Computed values

- trigonal Ga₂LaSi₂ (P-3m1, no. 164): r2SCAN formation energy relative to the convex hull 111 meV/atom, E_coh per atom 4.19 eV atom⁻¹, total DOS at the Fermi energy 0.37 per eV per atom, bare electronic specific heat coefficient γ 4.35 mJ/(mol K²), crystal density 5.09 g/cc